r2SCAN+rVV10 gives MnCoPtAl (F-43m) a magnetic moment of 5.01 μB/formula unit.
HSE06 predicts that Er2In2S (R-3m) (remark: another spin order may be lower) has a magnetic moment of 4.26 μB/formula unit.
optB86b-vdW predicts that cubic Laves phase Co2Sc has a magnetic moment of 1.64 μB/formula unit.
rev-vdW-DF2 predicts that As2MnSe2 (P-3m1) (remark: another spin order may be lower) has a magnetic moment of 2.18 μB/formula unit.
r2SCAN predicts that Fe2NiSn (P4/mmm) (remark: another spin order may be lower) has a magnetic moment of 5.65 μB/formula unit.
LDA (VWN) gives Fe3Ga (Immm) a magnetic moment of 6.62 μB/formula unit.
r2SCAN+U predicts that CrLaO6Te (P-31c) has a magnetic moment of 0.00 μB/formula unit.
r2SCAN+rVV10 predicts that BaNb2O6 (R3m) has a magnetic moment of 0.00 μB/formula unit.
B3LYP predicts that AsIn4P3 (Amm2) has a magnetic moment of 0.00 μB/formula unit.
r2SCAN gives CMoN2Zr2 (I4/mmm) a magnetic moment of 0.00 μB/formula unit.
LDA gives full-Heusler HfInPd2 a magnetic moment of 0.00 μB/formula unit.
HSE03 predicts that Mn2SeTe (P-4m2) (remark: not the ground state) has a magnetic moment of 10.00 μB/formula unit.